Simulation summary

We ran DFT (r2SCAN) on Pt7Y (Fm-3m, cubic) and found that its unscreened Drude plasma frequency ħω_p is 5.76 eV, its lowest-energy plasmon is 22.66 eV, its LSPR quality factor −ε′/ε″ (λ = 633 nm) is 0.84, its total solar absorptance of an opaque surface is 28 %, its luminous transmittance of a 10 nm thick film is 29 % and its average interband contribution to Im(ε) in the 800–2500 nm range is 57.
When a defect pair of oxygen-site carbon and hafnium-site indium (C_O–In_Hf) in m-HfO2 is calculated with PBE0 (remark: the host may rearrange around C_O–In_Hf(+5)), the transition level (5+/3+) above E_v is 2.71 eV.